At the r2SCAN level, ordered CeW0.5Mo0.5N3 (space group P21/c, monoclinic) shows an unscreened plasma energy of the conduction electrons of 2.80 eV, a smallest eigenvalue of the unscreened plasma frequency tensor of 2.61 eV, a lowest bulk plasmon energy of 13.73 eV, an α_s (opaque sample) of 55 %, a light transmittance τ_v of a 10 nm layer of 31 % and a spectral width of the indefinite-permittivity range of 0.00 eV.
At the r2SCAN level, PtAu2Sn3 (space group R-3c, rhombohedral) shows an unscreened plasma energy of the conduction electrons of 6.05 eV, a smallest eigenvalue of the unscreened plasma frequency tensor of 5.90 eV, a lowest bulk plasmon energy of 12.28 eV, a plasmonic quality factor −ε_1/ε_2 at 633 nm of 0.64, an α_s (opaque sample) of 28 % and a light transmittance τ_v of a 10 nm layer of 18 %.
According to r2SCAN, Mg3Au2Ga3 (space group Cmcm, orthorhombic) has an unscreened plasma energy of the conduction electrons of 5.34 eV, a smallest eigenvalue of the unscreened plasma frequency tensor of 4.14 eV, a lowest bulk plasmon energy of 13.10 eV, a plasmonic quality factor −ε_1/ε_2 at 633 nm of 0.60, an α_s (opaque sample) of 28 % and a light transmittance τ_v of a 10 nm layer of 22 %.
According to r2SCAN, MgAu3 (space group P63/mmc, hexagonal) has an unscreened plasma energy of the conduction electrons of 7.44 eV, a smallest eigenvalue of the unscreened plasma frequency tensor of 7.05 eV, a plasmonic quality factor −ε_1/ε_2 at 633 nm of 2.7, an α_s (opaque sample) of 19 %, a light transmittance τ_v of a 10 nm layer of 44 % and a spectral width of the indefinite-permittivity range of 0.00 eV.
According to r2SCAN, Au4InSn2Bi (space group I4/mmm) has an unscreened plasma energy of the conduction electrons of 8.21 eV, a smallest eigenvalue of the unscreened plasma frequency tensor of 8.13 eV, a lowest bulk plasmon energy of 10.03 eV, a plasmonic quality factor −ε_1/ε_2 at 633 nm of 1.6, an α_s (opaque sample) of 14 % and a light transmittance τ_v of a 10 nm layer of 18 %.
At the r2SCAN level, Nb2PtGa (space group P4/mmm, tetragonal) shows an unscreened plasma energy of the conduction electrons of 5.85 eV, a smallest eigenvalue of the unscreened plasma frequency tensor of 4.84 eV, a lowest bulk plasmon energy of 14.71 eV, a plasmonic quality factor −ε_1/ε_2 at 633 nm of 0.37, an α_s (opaque sample) of 33 % and a light transmittance τ_v of a 10 nm layer of 20 %.
According to r2SCAN, Sc5Zn2Bi (space group I4/mcm, tetragonal) has an unscreened plasma energy of the conduction electrons of 1.78 eV, a smallest eigenvalue of the unscreened plasma frequency tensor of 1.61 eV, a lowest bulk plasmon energy of 14.00 eV, a plasmonic quality factor −ε_1/ε_2 at 633 nm of 0.21, an α_s (opaque sample) of 47 % and a light transmittance τ_v of a 10 nm layer of 40 %.
According to r2SCAN, Y3Ti3Rh9Si2 (space group P-62m, hexagonal) has an unscreened plasma energy of the conduction electrons of 2.89 eV, a smallest eigenvalue of the unscreened plasma frequency tensor of 1.34 eV, a lowest bulk plasmon energy of 12.14 eV, an α_s (opaque sample) of 43 %, a light transmittance τ_v of a 10 nm layer of 22 % and a spectral width of the indefinite-permittivity range of 0.00 eV.
At the r2SCAN level, Ti3NiO (space group Cmcm, orthorhombic) shows an unscreened plasma energy of the conduction electrons of 3.09 eV, a smallest eigenvalue of the unscreened plasma frequency tensor of 2.76 eV, a lowest bulk plasmon energy of 15.51 eV, a plasmonic quality factor −ε_1/ε_2 at 633 nm of 0.13, an α_s (opaque sample) of 43 % and a light transmittance τ_v of a 10 nm layer of 25 %.
At the r2SCAN level, Ti2AuIn (space group P4/mmm, tetragonal) shows an unscreened plasma energy of the conduction electrons of 4.66 eV, a smallest eigenvalue of the unscreened plasma frequency tensor of 3.57 eV, a lowest bulk plasmon energy of 13.04 eV, an α_s (opaque sample) of 46 %, a light transmittance τ_v of a 10 nm layer of 30 % and a spectral width of the indefinite-permittivity range of 0.00 eV.
According to r2SCAN, Th3Au2Si4 (space group C2/m, monoclinic) has an unscreened plasma energy of the conduction electrons of 2.47 eV, a smallest eigenvalue of the unscreened plasma frequency tensor of 2.11 eV, a lowest bulk plasmon energy of 15.08 eV, an α_s (opaque sample) of 45 %, a light transmittance τ_v of a 10 nm layer of 27 % and a spectral width of the indefinite-permittivity range of 0.00 eV.
According to r2SCAN, PaPt6In (space group P4/mmm, tetragonal) has an unscreened plasma energy of the conduction electrons of 1.26 eV, a smallest eigenvalue of the unscreened plasma frequency tensor of 1.04 eV, a lowest bulk plasmon energy of 13.61 eV, an α_s (opaque sample) of 43 %, a light transmittance τ_v of a 10 nm layer of 13 % and a spectral width of the indefinite-permittivity range of 0.00 eV.
According to r2SCAN, Pt2Ga (space group P63/mmc) has an unscreened plasma energy of the conduction electrons of 5.49 eV, a smallest eigenvalue of the unscreened plasma frequency tensor of 3.75 eV, a lowest bulk plasmon energy of 19.13 eV, an α_s (opaque sample) of 39 %, a light transmittance τ_v of a 10 nm layer of 22 % and a spectral width of the indefinite-permittivity range of 0.00 eV.
According to r2SCAN, LaMgSn (space group P63/mmc, hexagonal) has an unscreened plasma energy of the conduction electrons of 2.97 eV, a smallest eigenvalue of the unscreened plasma frequency tensor of 2.62 eV, a lowest bulk plasmon energy of 12.59 eV, an α_s (opaque sample) of 48 %, a light transmittance τ_v of a 10 nm layer of 32 % and a spectral width of the indefinite-permittivity range of 0.00 eV.
At the r2SCAN level, Ti4FeCo5 (space group P4/mmm, tetragonal) shows an unscreened plasma energy of the conduction electrons of 3.83 eV, a lowest bulk plasmon energy of 15.90 eV, an α_s (opaque sample) of 47 %, a light transmittance τ_v of a 10 nm layer of 19 %, a spectral width of the indefinite-permittivity range of 0.00 eV and a mean imaginary part of the interband dielectric function from 800 to 2500 nm of 22.
According to r2SCAN, Nb4C2PS (space group P-6m2) has an unscreened plasma energy of the conduction electrons of 4.77 eV, a smallest eigenvalue of the unscreened plasma frequency tensor of 3.65 eV, a lowest bulk plasmon energy of 22.30 eV, a plasmonic quality factor −ε_1/ε_2 at 633 nm of 0.27, an α_s (opaque sample) of 39 % and a light transmittance τ_v of a 10 nm layer of 30 %.